Calculations on Mg2In3VS8 [R-3m] with r2SCAN yield a magnetic moment of 0.00 μB/formula unit.
Calculations on TlNbF6 [R-3] with r2SCAN+rVV10 yield a magnetic moment of 0.00 μB/formula unit.
Calculations on Cs2CuHg2O4 [P2/m] with r2SCAN+rVV10 yield a magnetic moment of 0.00 μB/formula unit.
Calculations on Ni3Cu4 [R3m] with PBEsol (remark: another spin order may be lower) yield a magnetic moment of 0.66 μB/formula unit.
With r2SCAN+rVV10, we obtain for YHf2O5Cl [P2_1/c] a magnetic moment of 0.00 μB/formula unit.
With LDA, we obtain for NpAsS [P4/nmm] (remark: another spin order may be lower) a magnetic moment of 3.58 μB/formula unit.
With PBEsol, we obtain for FeCoNi [I4mm] a magnetic moment of 4.72 μB/formula unit.
With PBE, we obtain for FeCo2NiB2 [Cm] (remark: another spin order may be lower) a magnetic moment of 3.81 μB/formula unit.
Calculations on potassium hexaiodotellurate(IV) (K2TeI6) [Fm-3m] with r2SCAN+rVV10 yield a magnetic moment of 0.00 μB/formula unit.
Calculations on cryolite-type sodium hexafluoroindate with r2SCAN+rVV10 yield a magnetic moment of 0.00 μB/formula unit.
With r2SCAN, we obtain for AcCu3O4 [Pm-3n] a magnetic moment of 0.00 μB/formula unit.
With r2SCAN+U, we obtain for Cu5FeSc4Ga2O13 [P-6m2] a magnetic moment of 0.00 μB/formula unit.
With PBEsol, we obtain for Ba2Ti2O5 [Pmmm] a magnetic moment of 0.45 μB/formula unit.
Calculations on CsAgV2Cl8 [P-3] with r2SCAN+U+rVV10 yield a magnetic moment of 4.00 μB/formula unit.
Calculations on Ag3SCl [R3] with r2SCAN yield a magnetic moment of 0.00 μB/formula unit.
Calculations on BaScTi2O6 [P4/mmm] with PBEsol yield a magnetic moment of 0.19 μB/formula unit.
With PBEsol, we obtain for SrMg9Pt2 [I4_1/amd] a magnetic moment of 0.00 μB/formula unit.
With rev-vdW-DF2, we obtain for marokite (CaMn2O4) (remark: in its own antiferromagnetic order) a magnetic moment of 0.00 μB/formula unit.
Calculations on Cu2MnSnS4 [Fmm2] with r2SCAN yield a magnetic moment of 0.00 μB/formula unit.
With r2SCAN, we obtain for Ba2Cd2OS3 [Pmc2_1] a magnetic moment of 0.00 μB/formula unit.
With r2SCAN, we obtain for Fe5Ni7 [C2/m] a magnetic moment of 19.62 μB/formula unit.
Calculations on Sr4Ca4Ti3Ge5O24 [I4_1/a] with r2SCAN yield a magnetic moment of 0.00 μB/formula unit.
With r2SCAN, we obtain for Pr4Co2Sn5 [C2/m] (remark: 4f moments left out) a magnetic moment of 0.00 μB/formula unit.
With r2SCAN, we obtain for EuBeSi [P6_3/mmc] a magnetic moment of 7.03 μB/formula unit.